Simulation summary

r²SCAN gives Al₁₁Mg₁₇Mn (space group Cm) an energy above hull of 25 meV/atom, a cohesive energy of 2.50 eV/atom, a states at Fermi level of 0.35 per eV per atom, an unenhanced Sommerfeld coefficient of 24.1 mJ/(mol K²) and a density of 2.24 g/cm³.

r2SCAN+U+rVV10 predicts that I₈Mn₂Rb₃ (space group R3̄m) has an energy above hull of 82 meV/atom, a states at Fermi level of 0.53 per eV per atom, an unenhanced Sommerfeld coefficient of 16.1 mJ/(mol K²), a density of 4.02 g/cm³ and a formation energy with spin-orbit coupling of -1.104 eV/atom.

r2SCAN, harmonic gives Cs₂I₄Nd₂O₆SeTe (space group Pm) a ratio of the lowest phonon gap's upper edge to its lower (1 if there is no gap) by r2SCAN of 1.05, a zero-point energy by r2SCAN of 40.8 meV per atom and a vibrational entropy at 298 K by r2SCAN of 638 J/(mol K).

PBEsol+DMFT gives a (001)-oriented Ge₂MnVZr₂ surface (space group P4̄m2) (14.1 Å film) an electronic heat capacity coefficient γ of 31.590 mJ/(mol K²).

r2SCAN+U+rVV10 predicts that CsV2Cl6 (space group C2/m) has an energy above hull of 44 meV/atom, a states at Fermi level of 0.32 per eV per atom, an unenhanced Sommerfeld coefficient of 6.84 mJ/(mol K²) and a density of 2.78 g/cm³.

PBEsol+DMFT predicts that Mo₂N (space group I4₁/amd) (+0.8% uniaxial strain along [110]) has an electronic heat capacity coefficient γ of 6.264 mJ/(mol K²).

r²SCAN gives Cu₂NaSb₂Y (space group P3̄m1) an energy above hull of 1 meV/atom, a cohesive energy of 3.63 eV/atom, a states at Fermi level of 0.14 per eV per atom, an unenhanced Sommerfeld coefficient of 1.98 mJ/(mol K²), a density of 5.79 g/cm³ and a formation energy with spin-orbit coupling of -0.617 eV/atom.

PBEsol+DMFT gives AlV₂ (space group I4/mmm) an electronic heat capacity coefficient γ of 8.175 mJ/(mol K²).

r²SCAN gives Al₉Pd₃Sr₂ (space group C2/c) an energy above hull of 3 meV/atom, a cohesive energy of 4.04 eV/atom, a states at Fermi level of 0.18 per eV per atom, an unenhanced Sommerfeld coefficient of 5.9 mJ/(mol K²) and a density of 4.86 g/cm³.

r²SCAN predicts that Al₃AuGe₂Zr₃ (space group P6̄2m) has an energy above hull of 92 meV/atom, a cohesive energy of 4.97 eV/atom, a states at Fermi level of 0.41 per eV per atom, an unenhanced Sommerfeld coefficient of 8.55 mJ/(mol K²), a density of 7.20 g/cm³ and a formation energy with spin-orbit coupling of -0.645 eV/atom.

r²SCAN predicts that LaAu2Zn4 (space group P42/mnm) has an energy above hull of 15 meV/atom, a cohesive energy of 2.86 eV/atom, a states at Fermi level of 0.29 per eV per atom, an unenhanced Sommerfeld coefficient of 4.76 mJ/(mol K²), a density of 10.15 g/cm³ and a formation energy with spin-orbit coupling of -0.494 eV/atom.

harmonic phonons (r2SCAN+U, with PBEsol+U's Born charges) predicts that SrNi2V2O8 (space group I41cd) has a ratio of the lowest phonon gap's upper edge to its lower (1 if there is no gap) by r2SCAN+U of 1.58, a zero-point energy by r2SCAN+U of 70.3 meV per atom, a vibrational entropy at 298 K by r2SCAN+U of 255 J/(mol K) and a harmonic heat capacity at 298 K by r2SCAN+U of 243 J/(mol K).

PBEsol+DMFT gives Ru₂SiV (space group P4₂/mmc) an electronic heat capacity coefficient γ of 11.984 mJ/(mol K²).

r2SCAN+rVV10 gives RhS2O6F2 (space group P-1) an isochoric heat capacity (50 K) of 44 J/(mol K), an isochoric heat capacity (100 K) of 88 J/(mol K), an isochoric heat capacity (200 K) of 143 J/(mol K), an isochoric heat capacity (298 K) of 179 J/(mol K), an isochoric heat capacity (600 K) of 235 J/(mol K) and an isochoric heat capacity (1000 K) of 257 J/(mol K).

r²SCAN predicts that As₃Ba₂MgPd₄ (space group P4̄m2) has an energy above hull of 80 meV/atom, a cohesive energy of 3.90 eV/atom, a states at Fermi level of 0.54 per eV per atom, an unenhanced Sommerfeld coefficient of 12.6 mJ/(mol K²) and a density of 7.43 g/cm³.

PBEsol+DMFT gives Cr₂V₃ (space group Fmmm) an electronic heat capacity coefficient γ of 17.595 mJ/(mol K²).